When LiC5 (space group C2/m) (spin-orbit: if heavy) is calculated with linear response in r2SCAN, the electron-phonon coupling strength is 0.42.